Task: estimate the r2SCAN, against HSE06's band edges result for H in an interstitial position in orthorhombic Mg12TeS11 (Pmmm).
Answer: formation energy of H_i⁺ at the VBM 1.26 eV